CrCo<sub>2</sub>Ni<sub>5</sub> [Pbam, No. 55] by r²SCAN -> Cr 3d projected DOS at the Fermi level (states/eV per Cr atom) 0.99, Co 3d projected DOS at the Fermi level (states/eV per Co atom) 1.07, Ni 3d projected DOS at the Fermi level (states/eV per Ni atom) 0.98
rock-salt ThC [Fm-3m] by r²SCAN -> Th 6d projected DOS at the Fermi level (states/eV per Th atom) 0.20, Th 5f projected DOS at the Fermi level (states/eV per Th atom) 0.12, C 2p projected DOS at the Fermi level (states/eV per C atom) 0.41
ZrNi<sub>5</sub>Zn<sub>7</sub> [Imm2, No. 44] by r²SCAN -> Zr 4d projected DOS at the Fermi level (states/eV per Zr atom) 1.59, Ni 3d projected DOS at the Fermi level (states/eV per Ni atom) 0.60, Zn 3d projected DOS at the Fermi level (states/eV per Zn atom) 0.013
Y<sub>4</sub>ZnGa<sub>3</sub> [Pmm2, No. 25] by r²SCAN -> Y 4d projected DOS at the Fermi level (states/eV per Y atom) 0.93, Zn 3d projected DOS at the Fermi level (states/eV per Zn atom) 0.018, Ga 4s projected DOS at the Fermi level (states/eV per Ga atom) 0.009, Ga 4p projected DOS at the Fermi level (states/eV per Ga atom) 0.36
TiAuZn [P6<sub>3</sub>/mmc, No. 194] by r²SCAN -> Ti 3d projected DOS at the Fermi level (states/eV per Ti atom) 1.11, Au 5d projected DOS at the Fermi level (states/eV per Au atom) 0.078, Zn 3d projected DOS at the Fermi level (states/eV per Zn atom) 0.010
CaLaPd [P2<sub>1</sub>/c, No. 14] by r²SCAN -> Ca 3d projected DOS at the Fermi level (states/eV per Ca atom) 0.54, La 5d projected DOS at the Fermi level (states/eV per La atom) 1.30, La 4f projected DOS at the Fermi level (states/eV per La atom) 0.10, Pd 4d projected DOS at the Fermi level (states/eV per Pd atom) 0.11
SrNi<sub>5</sub>Ge<sub>2</sub> [Immm, No. 71] by r²SCAN -> Sr 4d projected DOS at the Fermi level (states/eV per Sr atom) 0.41, Ni 3d projected DOS at the Fermi level (states/eV per Ni atom) 0.59, Ge 4s projected DOS at the Fermi level (states/eV per Ge atom) 0.029, Ge 4p projected DOS at the Fermi level (states/eV per Ge atom) 0.45
LaNi<sub>2</sub>Ga<sub>2</sub> [Fddd, No. 70] by r²SCAN -> La 5d projected DOS at the Fermi level (states/eV per La atom) 0.88, La 4f projected DOS at the Fermi level (states/eV per La atom) 0.087, Ni 3d projected DOS at the Fermi level (states/eV per Ni atom) 0.61, Ga 4s projected DOS at the Fermi level (states/eV per Ga atom) 0.043, Ga 4p projected DOS at the Fermi level (states/eV per Ga atom) 0.49
Mn3Zn22 [C2/m] by r²SCAN -> Mn 3d projected DOS at the Fermi level (states/eV per Mn atom) 0.73, Zn 3d projected DOS at the Fermi level (states/eV per Zn atom) 0.007
Ca<sub>5</sub>Ni<sub>17</sub>Ge<sub>8</sub> [Amm2, No. 38] by r²SCAN -> Ca 3d projected DOS at the Fermi level (states/eV per Ca atom) 0.22, Ni 3d projected DOS at the Fermi level (states/eV per Ni atom) 0.57, Ge 4s projected DOS at the Fermi level (states/eV per Ge atom) 0.029, Ge 4p projected DOS at the Fermi level (states/eV per Ge atom) 0.41
Zr<sub>2</sub>TiNi<sub>3</sub>PdAs<sub>4</sub> [Pm, No. 6] by r²SCAN -> Zr 4d projected DOS at the Fermi level (states/eV per Zr atom) 0.33, Ti 3d projected DOS at the Fermi level (states/eV per Ti atom) 0.55, Ni 3d projected DOS at the Fermi level (states/eV per Ni atom) 0.20, Pd 4d projected DOS at the Fermi level (states/eV per Pd atom) 0.099, As 4s projected DOS at the Fermi level (states/eV per As atom) 0.006, As 4p projected DOS at the Fermi level (states/eV per As atom) 0.072
Mg<sub>5</sub>PdPt<sub>4</sub> [P4/mmm, No. 123] by r²SCAN -> Pd 4d projected DOS at the Fermi level (states/eV per Pd atom) 0.087, Pt 5d projected DOS at the Fermi level (states/eV per Pt atom) 0.092
Cs<sub>3</sub>U<sub>3</sub>SnS<sub>8</sub> [R-3m, No. 166] by r²SCAN+rVV10 -> U 6d projected DOS at the Fermi level (states/eV per U atom) 0.16, U 5f projected DOS at the Fermi level (states/eV per U atom) 1.00, Sn 5s projected DOS at the Fermi level (states/eV per Sn atom) 0.002, Sn 5p projected DOS at the Fermi level (states/eV per Sn atom) 0.002, S 3p projected DOS at the Fermi level (states/eV per S atom) 0.044
Ta<sub>5</sub>Mn<sub>4</sub>Ru [P4/mmm, No. 123] by r²SCAN -> Ta 5d projected DOS at the Fermi level (states/eV per Ta atom) 0.24, Mn 3d projected DOS at the Fermi level (states/eV per Mn atom) 0.22, Ru 4d projected DOS at the Fermi level (states/eV per Ru atom) 0.30
MgPd<sub>3</sub>Au<sub>2</sub> [Cmmm, No. 65] by r²SCAN -> Pd 4d projected DOS at the Fermi level (states/eV per Pd atom) 0.18, Au 5d projected DOS at the Fermi level (states/eV per Au atom) 0.11
Gd<sub>3</sub>Mg<sub>3</sub>HgIn<sub>2</sub> [P-62m, No. 189] by r²SCAN -> Gd 5d projected DOS at the Fermi level (states/eV per Gd atom) 0.61, Gd 4f projected DOS at the Fermi level (states/eV per Gd atom) 0.037, Hg 5d projected DOS at the Fermi level (states/eV per Hg atom) 0.008, In 5s projected DOS at the Fermi level (states/eV per In atom) 0.007, In 5p projected DOS at the Fermi level (states/eV per In atom) 0.50